Simulation summary

- monoclinic Hf2RhGe2 [C2/m]: r2SCAN mean Bader basin volume (Hf) 14.9 Å³, mean Bader basin volume (Rh) 19.0 Å³, mean Bader basin volume (Ge) 18.7 Å³
- tetragonal Li3Pt2Si [I4_1/amd]: r2SCAN mean Bader basin volume (Li) 3.1 Å³, mean Bader basin volume (Pt) 27.4 Å³, mean Bader basin volume (Si) 13.8 Å³
- monoclinic C8H12N6O4 [P2_1/c]: r2SCAN+rVV10 mean Bader basin volume (C) 7.5 Å³, mean Bader basin volume (H) 4.6 Å³, mean Bader basin volume (O) 16.7 Å³, mean Bader basin volume (N) 14.6 Å³
- V6FeRh [Cmmm]: r2SCAN mean Bader basin volume (V) 11.5 Å³, mean Bader basin volume (Fe) 14.9 Å³, mean Bader basin volume (Rh) 19.6 Å³
- BaSrHg4 [P6/mmm]: r2SCAN mean Bader basin volume (Ba) 29.5 Å³, mean Bader basin volume (Sr) 20.4 Å³, mean Bader basin volume (Hg) 33.4 Å³
- Nb2Ir9Cu [P4/mmm]: r2SCAN mean Bader basin volume (Nb) 10.8 Å³, mean Bader basin volume (Ir) 15.8 Å³, mean Bader basin volume (Cu) 9.8 Å³
- tetragonal Ba2Sr4Sb3F2 [I4/mmm]: r2SCAN+rVV10 mean Bader basin volume (Ba) 32.4 Å³, mean Bader basin volume (Sr) 20.2 Å³, mean Bader basin volume (Sb) 57.2 Å³, mean Bader basin volume (F) 16.0 Å³
- monoclinic MgCu3P2 [C2/m]: r2SCAN mean Bader basin volume (Mg) 6.1 Å³, mean Bader basin volume (Cu) 12.5 Å³, mean Bader basin volume (P) 20.5 Å³